1. MnUNS in P4/nmm: r²SCAN+rVV10 energy of formation -1.3 eV/atom
2. Li7NiMo2O10 in P-1: r2SCAN meta-GGA energy of formation -2.2 eV/atom
3. Sr₂Pt₂Be in Immm: r2SCAN meta-GGA energy of formation -0.7 eV/atom
4. VTa₂C₃ in P3̄m1: r2SCAN meta-GGA energy of formation -0.7 eV/atom
5. Hf₃Ni₂Ru₃B₂ in P2/m: r2SCAN meta-GGA energy of formation -0.7 eV/atom
6. W₂Re in Fmmm: DFT-LDA (remark: doubtful: it includes the strain energy of another functional's geometry) energy of formation 0.1 eV/atom
7. HgPdCl₄ in P4̄2₁m: r²SCAN+rVV10 energy of formation -0.7 eV/atom
8. Al₂Ge₂O₇ in C2/c: r2SCAN meta-GGA energy of formation -2.5 eV/atom
9. BiCl₃ in Pnma: r²SCAN+D4 energy of formation -1.2 eV/atom; vs measured: BiCl3 (phase not stated): formation enthalpy -379.1 kJ/mol, or -0.9823 eV/atom (298 K)
10. Ca₂SbCl in R3̄m: r²SCAN+rVV10 energy of formation -1.7 eV/atom
11. Ni₂AgSn in Fm3̄m: DFT-LDA energy of formation 0.0 eV/atom
12. Pt₆ZnSn in Fm3̄m: DFT (PBEsol) energy of formation -0.4 eV/atom
13. Ba₆N₂Po₃ in R3̄c: r²SCAN+rVV10 energy of formation -1.4 eV/atom
14. KZnGaCl₄ in Pnma: r2SCAN meta-GGA energy of formation -1.5 eV/atom
15. hexagonal close-packed Ge: DFT (PBE) energy of formation 0.3 eV/atom
16. TlSnI3 in R3c: r2SCAN meta-GGA energy of formation -0.6 eV/atom
17. InSn₂TaO₈ in C2/c: r2SCAN meta-GGA energy of formation -2.2 eV/atom
18. CuHg₃Te₄ in P4̄3m: DFT (PBE) energy of formation -0.1 eV/atom
19. K₅Sc₃Mo₂S₁₀ in C2/m: r²SCAN+rVV10 energy of formation -1.6 eV/atom
20. Mg2Ni3P in R-3m: SevenNet-0 (machine-learned potential) energy of formation -0.5 eV/atom
21. RbDyO₂ in R3̄m: DFT (PBE) energy of formation -2.7 eV/atom
22. LiSi₂BN₄ in Pc: DFT (PBE) energy of formation -1.0 eV/atom
23. LiCoPO4 in Pc: r²SCAN+U energy of formation -2.3 eV/atom
24. ScGaN₂ in Fd3̄m: revPBE (remark: doubtful: it includes the strain energy of another functional's geometry) energy of formation -0.9 eV/atom
25. Cs₂Ag₂ZrTe₄ in C222: r2SCAN meta-GGA energy of formation -1.0 eV/atom
26. ZrTaCN in P3m1: revPBE energy of formation -1.0 eV/atom
27. EuFeO2 in P4/mmm: r2SCAN meta-GGA energy of formation -2.3 eV/atom
28. WMoC in I4̄m2: r2SCAN meta-GGA energy of formation -0.1 eV/atom
29. RbSc(SO₄)₂ in P3̄: r2SCAN meta-GGA energy of formation -2.2 eV/atom
30. Ge3As2 in P-3m1: r2SCAN meta-GGA energy of formation 0.0 eV/atom
31. RaSrNb₂O₇ in Cmc2₁: r2SCAN meta-GGA energy of formation -3.1 eV/atom
32. Ti₂ReFe in Fm3̄m: DFT (PBE) energy of formation -0.4 eV/atom